DFT (r2SCAN) gives ThC in C2/m (no spin) a ρ_calc of 10.11 g/cm3, an E_coh of 7.19 eV atom⁻¹ and a DOS(EF) of 0.742 per eV per atom. As measured, ThC (Fm-3m) has a density of 10.7 g/cm³. As measured, ThC (cubic, Fm-3m) has a cohesive energy of 7.35 eV per atom (atomization energy from thermochemical data at 298 K). hybrid DFT (HSE06) predicts that Li4CoO4 in No. 2 has a size of the largest magnetic moment inside any cobalt atomic sphere of 3.07 μB and a size of the largest magnetic moment inside any oxygen atomic sphere of 0.39 μB. DFT (r2SCAN) gives HfPd2Zn in No. 139 a ρλ product along the least favorable axis of 42.9 ×10⁻¹⁶ Ω m². r2SCAN+rVV10 predicts that HfS3 (hafnium trisulfide) in No. 63 (remark: elastically unstable) has an elastic tensor component C44 of 18.0 GPa, an elastic tensor component C55 of 34.6 GPa and an elastic tensor component C66 of -13.5 GPa. hybrid DFT (HSE06) gives SrGeRuO5 in No. 15 a calculated VBM–CBM gap of 2.00 eV. hybrid DFT (HSE06) gives Ti2VMo2 in No. 166 a C33 of 273.7 GPa, a C44 of 67.67 GPa, a Poisson's ratio from the Hill-averaged bulk and shear moduli of 0.359, a polycrystalline longitudinal sound velocity of 5.971 km s⁻¹, a polycrystalline transverse sound velocity of 2.797 km s⁻¹ and a Debye temperature from elastic constants of 377.7 K. DFT (r2SCAN) predicts that Hf3ZrH8 in No. 139 has an incompressibility of 153 GPa. r2SCAN+rVV10 gives CaSn2N2 in R-3m a calculated band gap of the monolayer of 2.18 eV, a calculated lowest single-layer direct bandgap of 2.21 eV and a calculated monolayer band gap with spin-orbit coupling of 2.17 eV.